First-principles data

1. cubic FeTl3F6 [No. 225]: r²SCAN with spin-orbit coupling in second variation orbital moment of the most magnetic atom in r2SCAN 0.011 μB
2. orthorhombic Bi2Mn3 [No. 72]: r²SCAN with spin-orbit coupling in second variation orbital moment of the most magnetic atom in r2SCAN 0.056 μB